Calculated properties

At the r2SCAN meta-GGA level, monoclinic Au$_{3}$Cu$_{2}$Pd$_{2}$ (C2/m) shows an energy above hull of 23 meV/atom, a cohesive energy of 3.85 eV/atom, a states at Fermi level of 0.29 per eV per atom, an unenhanced Sommerfeld coefficient of 4.76 mJ/(mol K²), a density of 14.59 g/cm³ and a formation energy with spin-orbit coupling of -0.114 eV/atom.

At the r2SCAN meta-GGA level, orthorhombic H$_{4}$LuRu (Ama2) shows an energy above hull of 0.0 meV/atom, a cohesive energy of 3.84 eV/atom, a states at Fermi level of 0.10 per eV per atom, an unenhanced Sommerfeld coefficient of 1.44 mJ/(mol K²) and a density of 9.14 g/cm³.